Simulation summary

With r2SCAN-L, we obtain for AuI [P4_2/ncm, #138] a cell volume (8 atoms) of 282.6 Å³ and a volume per atom of 35.33 Å³.

Calculations on C2Li [P6/mmm, #191] with GGA-PBE yield a conventional cell volume of 20.34 Å³, a number of atoms in the cell of 3 and a volume per atom of 6.780 Å³.

With GFN1-xTB (tight binding), we obtain for Si7Sn [P-43m, #215] a volume of the conventional unit cell (8 atoms) of 183.7 Å³ and a volume per atom of 22.96 Å³.

Calculations on Hf3N4 [I-43d] with DFT-LDA yield a unit cell volume of 413.8 Å³ and a number of atoms in the cell of 28.

With r2SCAN+rVV10, we obtain for MgO4Sn3 [Cm, #8] a unit cell volume of 253.7 Å³ and a number of atoms in the cell of 16.

With HSE, we obtain for Li3SbSe4 [P-43m] a cell volume V of 201.9 Å³ and a number of formula units Z of 1.

With optB88-vdW, we obtain for NiWO4 [P2/c] a unit-cell volume (Z = 2) of 128.6 Å³ and a volume per atom of 10.72 Å³.

With PET-OMat-S (machine-learned potential), we obtain for SrLa2InN [P4/mmm] a conventional cell volume of 139.3 Å³ and a number of formula units Z of 1.

Calculations on NbS3 [Cmcm, #63] with HSE06+D3(BJ) yield a unit-cell volume of 279.3 Å³ and a number of formula units Z of 4.

With r²SCAN, we obtain for Cu2MgS4Zr [I-4, #82] a conventional cell volume (Z = 2) of 330.4 Å³ and a volume per atom of 20.65 Å³.

With MACE-MPA-0 (machine-learned potential), we obtain for AlGaP2 [Ima2, #46] a cell volume V of 666.4 Å³, a number of atoms in the cell of 32 and a volume per atom of 20.83 Å³.

With r2SCAN+rVV10, we obtain for Mn2Hg15S3 [C2/m] a cell volume of 924.0 Å³ and a number of formula units Z of 2.

Calculations on Al9Mo2Ti [Fmmm, #69] with vdW-DF2 yield a cell volume V of 758.7 Å³, a number of formula units Z of 4 and a volume per atom of 15.81 Å³.

With r²SCAN, we obtain for NiSi2Y [Cmcm, #63] a unit cell volume (Z = 4) of 258.2 Å³ and a volume per atom of 16.14 Å³.

Calculations on As3Ga4P [P3m1, #156] with r²SCAN yield a unit-cell volume (8 atoms) of 177.0 Å³.

With SevenNet-0 (machine-learned potential), we obtain for PbSe2Sn [R-3m, #166] a unit cell volume (hexagonal axes, 12 atoms) of 347.9 Å³.

Calculations on TiRh2 [P63/mmc] with SevenNet-0 (machine-learned potential) yield a unit cell volume of 88.17 Å³ and a number of formula units Z of 2.

Calculations on SrSnS2 [R-3m] with HSE yield a unit cell volume (hexagonal axes) of 317.1 Å³ and a number of atoms in the cell of 12.

With r²SCAN, we obtain for PtSi2Zr2 [Immm, #71] a cell volume V of 169.3 Å³ and a number of formula units Z of 2.

With r2SCAN+D3(BJ), we obtain for ClOSc [C2/m, #12] a unit cell volume (24 atoms) of 430.4 Å³.

With GGA-PBE, we obtain for CuPt-ordered AlAs2Ga a unit cell volume (hexagonal axes, 12 atoms) of 285.5 Å³.

With PET-MAD-S 1.6 (machine-learned potential), we obtain for NbP2 [P6/mmm, #191] a cell volume V of 44.26 Å³ and a number of formula units Z of 1.

Calculations on AgBr3Cl3InRb2 [Fmm2, #42] with PET-MAD-S 1.6 (machine-learned potential) yield a cell volume V (Z = 4) of 1225 Å³ and a volume per atom of 30.61 Å³.

With r²SCAN, we obtain for AlEr2Ni2 [Immm, #71] a unit-cell volume of 179.9 Å³ and a number of formula units Z of 2.

With r²SCAN, we obtain for CsAu2F7 [C2/c] a cell volume V of 755.2 Å³ and a number of atoms in the cell of 40.

With r²SCAN, we obtain for CaHf2O6Pb [P4/mmm, #123] a volume of the conventional unit cell of 138.5 Å³ and a number of formula units Z of 1.

With GGA-PBEsol, we obtain for TiMo [R-3m] a volume of the unit cell (hexagonal axes) of 94.25 Å³ and a number of formula units Z of 3.

With optPBE-vdW, we obtain for BeHg2Se3 [Cmc21] a cell volume V of 616.9 Å³ and a number of atoms in the cell of 24.

Calculations on rhombohedral DyFO with r²SCAN yield a cell volume (hexagonal axes) of 238.7 Å³ and a number of formula units Z of 6.

Calculations on Cd3Y [Fm-3m, #225] with rev-vdW-DF2 yield a unit-cell volume of 366.0 Å³ and a number of atoms in the cell of 16.

With MACE-MPA-0+D3(BJ) (machine-learned potential), we obtain for O6PbSnTi2 [P4/mmm, #123] a volume of the conventional unit cell of 122.0 Å³ and a number of formula units Z of 1.

With GGA-PBEsol, we obtain for CaGaPb [P6_3/mmc, #194] a cell volume (12 atoms) of 310.8 Å³.